MACE-MPA-0 (machine-learned potential) gives Cu2HgSiSeTe3 [Cm] an E_f of -0.18 eV atom⁻¹.